First-principles data

We ran HSE06 + spin-orbit coupling on Bi2TeSe2 in R3m and found that its intrinsic electron or hole concentration at 300 K is 5.8e+17 per cm³, its intrinsic electron or hole concentration at 600 K is 4e+18 per cm³ and its intrinsic electron or hole concentration at 900 K is 1.4e+19 per cm³.
When BaSrAg₂As₂ in P-3m1 is calculated with HSE06 + spin-orbit coupling, the intrinsic electron or hole concentration at 300 K is 5e+13 per cm³, the intrinsic electron or hole concentration at 600 K is 7e+16 per cm³ and the intrinsic electron or hole concentration at 900 K is 1.2e+18 per cm³.